First-principles data

BEEF-vdW against the same mixture relaxed again gives BiO2Sc2 (I4/mmm) (compare: mixture) a formation energy from competing phases (BEEF-vdW) of 26 meV atom⁻¹.
BEEF-vdW against the same mixture relaxed again gives ordered Ta0.75Nb0.25C (Cmmm) (compare: mixture) a formation energy from competing phases (BEEF-vdW) of 7 meV atom⁻¹.